DFT results

AlCl3 (aluminum chloride) [R-3, No. 148], constrained to the CoCl3 lattice by HSE06+BSE => Eb (lowest direct exciton) 1.414 eV, refractive index at 589 nm including excitonic effects 1.980 [observed: unstrained AlCl3 (C2/m): refractive index = 1.56 (at 589 nm)]
CaLaNO [R3m, No. 160] by HSE06+BSE (remark: doubtful) => Eb (lowest direct exciton) 0.304 eV, refractive index at 589 nm including excitonic effects 2.595
CH3Cl [Cmc21, No. 36], P = 1.5 GPa by HSE06+BSE => Eb (lowest direct exciton) 2.436 eV, spectral position of the lowest-energy bright exciton 6.385 eV, refractive index at 589 nm including excitonic effects 1.739
LiAgMoO4 [I-4] by HSE06+BSE => Eb (lowest direct exciton) 1.463 eV, spectral position of the lowest-energy bright exciton 3.186 eV, refractive index at 589 nm including excitonic effects 2.011